{"compound": "GaMn", "space_group": "Pm-3m, no. 221", "method": "HISS", "remark": "doubtful", "cell volume (2 atoms) [Å³]": 34.00}
{"compound": "Ca5PdAu4", "space_group": "P4/mmm", "method": "PET-OMAD-S (machine-learned potential)", "cell volume [Å³]": 223.7, "number of formula units Z": 1, "volume per atom [Å³]": 22.37}
{"compound": "FeGe2", "space_group": "Fm-3m", "method": "r²SCAN", "cell volume V [Å³]": 193.2, "number of atoms in the cell": 12, "volume per atom [Å³]": 16.10}
{"compound": "BiSbSnTe", "space_group": "R3m, no. 160", "method": "r²SCAN+rVV10", "unit cell volume (hexagonal axes) [Å³]": 391.3, "number of atoms in the cell": 12, "volume per atom [Å³]": 32.61}
{"compound": "BiIrO6Sr2", "space_group": "P-1, no. 2", "method": "HSEsol", "remark": "not the ground state; doubtful", "conventional cell volume (Z = 1) [Å³]": 139.5}
{"compound": "CaF4Sr", "space_group": "R-3m, no. 166", "method": "PET-OMAD-S (machine-learned potential)", "unit cell volume (hexagonal axes) [Å³]": 262.3, "number of atoms in the cell": 18}
{"compound": "LiSc4AgZn2", "space_group": "C2/m", "method": "r²SCAN", "unit cell volume [Å³]": 310.1, "number of atoms in the cell": 16}
{"compound": "Nb2Co2SiGe", "space_group": "P-4m2", "method": "HSE", "unit cell volume (6 atoms) [Å³]": 87.70, "volume per atom [Å³]": 14.62}
{"compound": "InTi8", "space_group": "I4/mmm, no. 139", "method": "r²SCAN", "volume of the unit cell (Z = 2) [Å³]": 319.0}
{"compound": "Cs3O8Ta", "space_group": "I-42m, no. 121", "method": "PET-OMat-S (machine-learned potential)", "cell volume V (Z = 2) [Å³]": 480.8}
{"compound": "TaTi", "space_group": "Pm-3m, no. 221", "method": "optB88-vdW", "unit-cell volume (2 atoms) [Å³]": 34.80, "volume per atom [Å³]": 17.40}
{"compound": "In2Li2O5Zn", "space_group": "Cm, no. 8", "method": "r²SCAN", "cell volume V [Å³]": 211.8, "number of atoms in the cell": 20}